1. FeSn2 [I4/mcm]: r²SCAN bulk modulus B 82 GPa
2. orthorhombic Ba(NO3)Cl [Pnma], Cl(O), site 8d at 0.07 0.55 0.35: r²SCAN with HSE06 band edges (remark: further charges may be stable) ZPL for capture of a valence-band hole (initial charge state -1) 2.60 eV, mean energy of the phonons coupled to hole capture by a centre of charge -1 56 meV, classical barrier ΔEb for non-radiative hole capture in the -1 charge state 0.20 eV
3. orthorhombic B6H10 [Cmc21]: r²SCAN+rVV10 m*_DOS (electrons) 1.8 m_0, effective density of states at the conduction band edge at 300 K 6.1e+19 cm⁻³, energy separation between the two lowest conduction bands 0.14 eV, hole effective mass 3.7 m_0, hole DOS effective mass 3.6 m_0, effective density of states for holes at T = 300 K 1.7e+20 cm⁻³
4. marshite (CuI): PBE0 elastic stiffness coefficient c33 48.6 GPa, elastic stiffness coefficient c44 20.9 GPa, elastic stiffness coefficient c66 20.9 GPa; vs measured: C44 = 18.2 GPa (sphalerite)
5. orthorhombic ordered Hf0.5Zr0.5Cr2 [F222]: r²SCAN modulus of rigidity (G) 61.8 GPa, E-modulus 143 GPa, Poisson's ratio (μ) 0.16, calculated density 8.18 g/cm3, bulk modulus under hydrostatic loading 69.8 GPa, elastic anisotropy index Aᵁ 0.12
6. β-(AlxGa1−x)2O3 (x = 0.375)/β-(AlxIn1−x)2O3 (x = 0.75) (substrate: β-AlIn0.25Ga0.75O3(001)): a dielectric-dependent hybrid + spin-orbit coupling CBO (β-Al1.5In0.5O3 relative to β-Al0.75Ga1.25O3) 0.167 eV, theoretical energy gap of β-Al0.75Ga1.25O3 5.803 eV, theoretical energy gap of β-Al1.5In0.5O3 6.125 eV
7. tilasite (CaMg(AsO4)F): r²SCAN frequency ω of the strongest infrared-active mode 799 cm-1, IR intensity of the most intense mode 538 km/mol, sum of infrared (IR) band intensities 3806 km/mol, frequency of the highest polar LO mode 893 cm-1
8. orthorhombic Fr3RbBrCl3 [Amm2]: PET-MAD-S 1.6 (machine-learned potential) GH 3.18 GPa, Hill-averaged Young's modulus 8.70 GPa, ν (Hill average) 0.369, longitudinal wave speed cL in a polycrystal 1.870 km/s, transverse sound velocity vt of the polycrystalline aggregate 0.852 km/s, ΘD (elastic) 80.61 K
9. cubic Rb2O(111) on top of monoclinic Bi2In4S9(100): r²SCAN+rVV10 work of separation W_sep 0.326 J m-2, smallest cross-interface atomic separation 3.19 Å, interface dipole potential -3.48 eV
10. CaAsS3 [P21/c]: HSE theoretical minimum vertical gap between the valence and conduction bands 3.32 eV, theoretical Eg^SOC 3.18 eV
11. orthorhombic Hf6Fe5Ir [Cmmm]: r²SCAN occupation n_5d per Hf atom 3.1, occupied Hf 5d band centre relative to EF -2.54 eV, occupation n_3d per Fe atom 6.9, occupied Fe 3d band centre relative to EF -1.64 eV, occupation n_5d per Ir atom 7.9, occupied Ir 5d band centre relative to EF -3.75 eV
12. tetragonal Sr3Lu2O6 [I4/mmm], mobile electrons: HSE06 + spin-orbit coupling maximum PF/τ at 300 K with a Seebeck coefficient of at least 100 μV/K in magnitude 2.6 ×10¹⁰ W/(m K² s), maximum PF/τ at 600 K with a Seebeck coefficient of at least 100 μV/K in magnitude 9.6 ×10¹⁰ W/(m K² s)
13. tetragonal MnNiPd6 [P4/mmm]: r²SCAN E_coh 4.22 eV atom⁻¹, calculated density 10.81 g/cm3
14. orthorhombic Pt2SnSb [Pmma]: r²SCAN N(EF) with SOC 0.42 per eV per atom
15. tetragonal MgSnN2 [I-42d], at 300 K: r²SCAN κph 51 W/mK, monoisotopic lattice thermal conductivity 57 W/mK, lattice thermal conductivity of a polycrystal with 100 nm grains 16 W/mK, lattice thermal diffusivity 23 mm²/s, constant-volume volumetric heat capacity ρc_v 2.17 MJ/(m³ K), heat-capacity-weighted anharmonic linewidth (% of frequency) 0.34
16. CsHO [Pnma]: MVS theoretical widest DOS gap near the Fermi level EF 4.836 eV, theoretical highest occupied to lowest unoccupied eigenvalue gap 4.836 eV
17. orthorhombic Sc3SnTe2 [Immm]: r²SCAN mean atomic volume 25.6 Å³ per atom
18. tetragonal V2Ni9Sn [P4/mmm]: r²SCAN electronic DOS at the Fermi energy 0.70 per eV per atom
19. rhombohedral Ta3Nb4C2N5 [R3m]: GGA-PBEsol mean atomic volume 10.7 Å³ per atom
20. La8RuPd2 [C2/m]: r²SCAN magnetization M 0.10 Bohr magnetons per atom
21. Ca3Ag2 [P4/mbm]: r²SCAN interband ε2 at 0.5 eV 77, interband ε2 at 0.75 eV 52, interband ε2 at 1 eV 34, interband ε2 at 1.25 eV 21, interband ε2 at 1.5 eV 13, interband ε2 at 2 eV 5.9
22. orthorhombic perovskite ScVO3, neutral v(O) (site 2 of 2), 40-atom cell, from the pure elements: r²SCAN+rVV10 (remark: doubtful: it includes the strain energy of another functional's geometry) ΔEf 6.08 eV
23. MoSe2/GeSe bilayer: r²SCAN+rVV10 interlayer binding energy 20.25 meV Å⁻², van der Waals gap 3.341 Å, interface dipole energy 0.018 eV
24. orthorhombic Ce2YbPdPt2Sn3 [Amm2]: r²SCAN ρλ product along the least favorable axis 53.1 ×10⁻¹⁶ Ω m²
25. CoVSe3 [Ama2]: r²SCAN+rVV10 Vzz(Co) -5.45 ×10²¹ V/m², Co quadrupolar asymmetry parameter ηQ 0.48, magnitude of CQ(Co) 55.4 MHz, highest Co NQR frequency 11.6 MHz, Vzz(V) 4.80 ×10²¹ V/m², V quadrupolar asymmetry parameter ηQ 0.21
26. orthorhombic K3LiP2O7 [C2221]: r²SCAN+rVV10 E_form -2.53 eV atom⁻¹
27. (0001)-oriented hexagonal TmCo4B surface [P6/mmm], terminated by 3 Co, with TmB2 beneath: r²SCAN vacuum work function 4.53 eV
28. alpha-Al2O3 [R-3c], Ga(Al)-Cu(i) pair: PBE0 (remark: the host may rearrange around Ga_Al–Cu_i(-1)) (+/−) transition level above the valence band 6.81 eV
29. CoNi2InSb [P3m1]: GGA-PBEsol E_form -0.05 eV atom⁻¹
30. monoclinic SiS2 [P21/c]: HSE theoretical monolayer bandgap Eg 4.55 eV
31. wurtzite AlN [P63mc], C on N's site next to Y on Al's site: HSE E_bind (Fermi level in the middle of the gap, energy released on pairing) -0.17 eV, E_bind (Fermi level at the conduction band minimum, energy released on pairing) -0.17 eV, E_bind (neutral pair from neutral constituents, energy released on pairing) 0.63 eV
32. rhombohedral Ir2Si3S3 [R-3]: r²SCAN mean atomic volume 17.0 Å³ per atom